## GaInP2S8 (No. 16)
HSE06+D3 results
highest vibration at Γ, without the longitudinal shift, in HSE06: 586 cm⁻¹
scattering efficiency of the strongest Raman line between 150 and 450 cm⁻¹ in HSE06: 385.0 10⁻⁹ per cm and steradian
share of the strongest Raman line between 150 and 450 cm⁻¹ in the spectrum's area, in HSE06: 23 %
scattering efficiency of all the Raman lines between 150 and 450 cm⁻¹, longitudinal ones aside, in HSE06: 1419.2 10⁻⁹ per cm and steradian